First-principles data

formula  theory  magnetic moment per atom [μB per atom]
monoclinic zirconia  DFT-r2SCAN  0.00